When MnAlW2O8 (space group #2) is calculated with hybrid DFT (HSE06), the calculated least direct gap is 1.04 eV.